Computed values

1. C7H6N4NiS2 [P21/c]: r²SCAN+rVV10 rigidity modulus 6.9 GPa, Young modulus 18.3 GPa, Poisson's ratio ν 0.33, crystallographic density D<sub>x</sub> 1.70 g cm⁻³, K 16.2 GPa, universal anisotropic index 8.1
2. IrZr<sub>2</sub>Si<sub>2</sub> [P4/mbm]: PBEsol with spin–orbit coupling T<sub>c</sub> using a Morel–Anderson pseudopotential μ* of 0.10 0.43 K, T<sub>c</sub> using a Morel–Anderson pseudopotential μ* of 0.16 0.00 K
3. AlAgSbS<sub>4</sub> [Imma]: r2SCAN principal EFG component V<sub>zz</sub> at the Ag site 5.15 ×10²¹ V/m², asymmetry parameter η of the Ag EFG tensor 0.99, principal EFG component V<sub>zz</sub> at the Al site -0.24 ×10²¹ V/m², asymmetry parameter η of the Al EFG tensor 0.86, magnitude of the Al quadrupole coupling constant 0.834 MHz, highest Al NQR frequency 0.226 MHz
4. (110)-oriented molybdenum diarsenide surface [C2/m], 9.1 Å slab: TASK DOS within ~0.2 eV of E<sub>F</sub> 0.542 states/eV per atom